TiPd5Zn4 in P4/mmm, No. 123 | r²SCAN | Drude plasma frequency: 4.90 eV | rms Fermi velocity ⟨v_F²⟩^(1/2): 5.99 ×10⁵ m/s | product of electrical resistivity ρ and carrier mean free path λ: 13.8 ×10⁻¹⁶ Ω m² | lowest plasma frequency ωp: 4.81 eV | highest plasma frequency ωp in any direction: 5.07 eV | ρλ along the most favorable axis: 13.1 ×10⁻¹⁶ Ω m²